| Compound | Symmetry | Theory | Ratio of the second-largest to the largest principal plasma energy | Solar absorptivity of a planar surface [%] | T_vis (daylight, 200 nm thick film) [%] | Plasmonic quality factor −ε1/ε2 at 555 nm | Reflectance at 555 nm [%] | Reflectance contrast between polarisations at 555 nm [points] |
|---|---|---|---|---|---|---|---|---|
| NbNiAs2 | Pnma | DFT (r2SCAN) | 0.97 | 47 | 0.00 | 0.00 | 47 | 6 |